Calculations on tetragonal sodium alanate with PET-OMAD-S (machine-learned potential) yield a unit cell volume of 263.8 Å³, a number of atoms in the cell of 24 and a volume per atom of 10.99 Å³.
Calculations on W2Mg5N7 (#2) with r²SCAN yield a conventional cell volume (Z = 1) of 140.3 Å³.